{"formula": "rhombohedral NaTbSe2 (sodium terbium selenide)", "sg": "R-3m, No. 166", "case": "positive charge carriers (holes)", "xc": "r2SCAN + spin-orbit coupling", "Seebeck coefficient at room temperature and a carrier concentration of 1e+18 cm⁻³ [μV/K]": 463, "Seebeck coefficient at room temperature and a carrier concentration of 1e+19 cm⁻³ [μV/K]": 273, "Seebeck coefficient at room temperature and a carrier concentration of 1e+20 cm⁻³ [μV/K]": 136, "Seebeck coefficient at room temperature and a carrier concentration of 1e+21 cm⁻³ [μV/K]": 46}
{"formula": "cubic Au(110) contact to cubic CaS(100), lattice match 2", "xc": "r2SCAN+rVV10 with HSE06 band edges", "remark": "this method failed a lab check: a barrier's change between two metals on one substrate", "n-type barrier height [eV]": 1.30, "p-type barrier height [eV]": 2.09}
{"formula": "tetragonal scheelite BiVO4", "sg": "I41/a", "case": "F on O's site, in the growth that favours it most", "xc": "r2SCAN with HSE06 band edges", "remark": "further charges may be stable", "defect formation energy E^f for a mid-gap Fermi level [eV]": -0.16}
{"formula": "Rh(O2)F4", "sg": "P-1", "xc": "r2SCAN+rVV10", "energy above the ground-state hull [meV atom⁻¹]": 47, "cohesive energy per atom [eV/atom]": 3.32, "mass density [g/cm3]": 3.60}